r²SCAN+rVV10 gives BeSnSb₂ (I4̄2d) a K0 of 54 GPa. r2SCAN meta-GGA gives G-phase Ta₆Fe₁₆Si₇ a K0 of 193 GPa. r2SCAN meta-GGA gives ScVP (P4/nmm) a K0 of 148 GPa. HSEsol gives ZrNiCuIn (F4̄3m) a K0 of 150 GPa. r2SCAN meta-GGA gives ThCr2Si2-type PrCo₂P₂ a K0 of 112 GPa. r2SCAN meta-GGA predicts that CuPtSbS₂ (Cmc2₁) has a K0 of 105 GPa. r²SCAN+rVV10 predicts that NaLiSbAsO₆ (R3) has a K0 of 70 GPa. r2SCAN meta-GGA gives V5Ru6Rh (Immm) a K0 of 273 GPa. r2SCAN meta-GGA gives Ca3Zn7Ga4 (C2/m) a K0 of 64 GPa. r²SCAN+rVV10 predicts that C₇H₈CuIN₂O (P1̄) has a K0 of 13 GPa. r2SCAN meta-GGA gives IrCuB (Fdd2) a K0 of 202 GPa. r2SCAN meta-GGA gives Zr3Cu2Zn (Fd-3m) a K0 of 118 GPa.